We ran MACE-MPA-0 (machine-learned potential) on ordered ZnAl0.5Ga0.5PO in Pc and found that its isotropic aggregate V_S is 2.921 km s⁻¹ and its Debye characteristic temperature from elastic data is 388.6 K.
We ran PET-OMat-S+D3(BJ) (machine-learned potential) on Rb3LuBr4Cl2 in P-1 and found that its isotropic aggregate V_S is 1.232 km s⁻¹ and its Debye characteristic temperature from elastic data is 123.6 K.